DFT results

Q: What does PBEsol+DMFT give for L12 Ni3Ge in Pm-3m?
A: The Sommerfeld constant is 7.824 mJ/(mol K²).

Q: What does PBEsol+DMFT give for tetragonal MoPt3 intermetallic in I4/mmm?
A: The Sommerfeld constant is 8.088 mJ/(mol K²).

Q: What does PBEsol+DMFT give for rhombohedral Co2Ni2Cu intermetallic in R3m?
A: The Sommerfeld constant is 76.50 mJ/(mol K²).

Task: estimate the PBEsol+DMFT result for Fe4CoNiB4 in C2/m.
Answer: Sommerfeld constant 184.3 mJ/(mol K²)

Task: estimate the PBEsol+DMFT result for the (0001) face of hcp Co (13.9 Å slab).
Answer: Sommerfeld constant 15.82 mJ/(mol K²)

Task: estimate the PBEsol+DMFT result for hexagonal ScCo2 intermetallic in P63/mmc.
Answer: Sommerfeld constant 11.208 mJ/(mol K²)
Experimentally, ScCo2 (MgCu2 type, Fd-3m) has a Sommerfeld coefficient of 24.39 mJ/(mol K²).

Task: estimate the PBEsol+DMFT result for trigonal Co2NiAl3 intermetallic in P3m1.
Answer: Sommerfeld constant 41.496 mJ/(mol K²)

Q: What does PBEsol+DMFT give for hexagonal V4AuSiC2 in P-6m2?
A: The Sommerfeld constant is 14.488 mJ/(mol K²).

Task: estimate the PBEsol+DMFT result for the (110) face of cubic TaRhCuGa intermetallic in F-43m (4.3 Å slab).
Answer: Sommerfeld constant 8.588 mJ/(mol K²)

Q: What does PBEsol+DMFT give for tetragonal titanium phosphide (Ti4P5) in I4/m?
A: The Sommerfeld constant is 8.136 mJ/(mol K²).

Q: What does PBEsol+DMFT give for monoclinic niobium selenide (Nb2Se5) in C2/c?
A: The Sommerfeld constant is 3.927 mJ/(mol K²).

Task: estimate the PBEsol+DMFT result for rhombohedral iron cobalt silicide (Fe3CoSi4) in R3 ((0001) plane strained biaxially by +3.6%).
Answer: Sommerfeld constant 46.376 mJ/(mol K²)

Q: What does PBEsol+DMFT give for orthorhombic TaNiAl intermetallic in Imma (lattice fixed to that of TaAgAl)?
A: The Sommerfeld constant is 11.937 mJ/(mol K²).

Q: What does PBEsol+DMFT give for monoclinic V4CN3 in P2/m?
A: The Sommerfeld constant is 12.592 mJ/(mol K²).

Task: estimate the PBEsol+DMFT result for Ni2InSn in P-6m2.
Answer: Sommerfeld constant 5.336 mJ/(mol K²)

Task: estimate the PBEsol+DMFT result for rhombohedral indium nickel oxide (InNiO3) in R3c.
Answer: Sommerfeld constant 13.950 mJ/(mol K²)